[PBE linear response] Fe7Pt [Im-3m, #229], transition: Curie: Weiss constant θ from linear-response Jij = 1635 K, magnon bandwidth from linear-response theory = 746 meV
[r²SCAN linear response] Cr2OCl2 [Fddd, #70], transition: Néel: Weiss constant θ from linear-response Jij = -147 K
[r²SCAN linear response] MnCoSb2 [P-3m1], transition: Curie: Weiss constant θ from linear-response Jij = 449 K, magnon bandwidth from linear-response theory = 771 meV
[PBE+U linear response] FeMoCl6 [Cc, #9], transition: Curie: Weiss constant θ from linear-response Jij = -254 K, magnon bandwidth from linear-response theory = 51 meV, spin stiffness D from linear-response theory = 177 meV Å²
[PBE linear response] Fe5Al4 [I4/mmm, #139], transition: Curie: Weiss constant θ from linear-response Jij = 1128 K, magnon bandwidth from linear-response theory = 522 meV
[r²SCAN linear response] Ag3FeCl6 [R3, #146], transition: Néel: Weiss constant θ from linear-response Jij = -111 K
[r²SCAN linear response] CrO [P42/m, #84], transition: Curie: Weiss constant θ from linear-response Jij = -877 K
[PBE+U linear response] Sr5Mn3As2F10 [Cm, #8], transition: Curie: Weiss constant θ from linear-response Jij = -1095 K, magnon bandwidth from linear-response theory = 107 meV
[r²SCAN linear response] KFeS2 [C2/c], transition: Néel: Weiss constant θ from linear-response Jij = -2384 K, magnon bandwidth from linear-response theory = 245 meV, magnon velocity from linear response = 100.6 km s⁻¹
[PBE+U linear response] RbMnF4 [C2/c, #15], transition: Curie: Weiss constant θ from linear-response Jij = 99 K, magnon bandwidth from linear-response theory = 26 meV [expt.: RbMnF4 (P21/c): Curie-Weiss temperature = -7 K (powder, magnetic susceptibility)]
[r²SCAN linear response] LiMn2GeN [P4/mmm, #123], transition: Néel: Weiss constant θ from linear-response Jij = 484 K
[PBE linear response] YMnSi [P4/nmm, #129], transition: Néel: Weiss constant θ from linear-response Jij = 616 K [expt.: Curie-Weiss temperature = 280 K (PbFCl type, sample synthesized at 1300 C and 1.0 GPa)]
[r²SCAN linear response] CsCoS2 [Cmcm, #63], transition: Néel: Weiss constant θ from linear-response Jij = -1760 K
[r²SCAN linear response] LaCrThN4 [I4mm]: Weiss constant θ from linear-response Jij = 461 K
[r²SCAN linear response] Mn2CrOsO6 [R3, #146], transition: Curie: Weiss constant θ from linear-response Jij = -536 K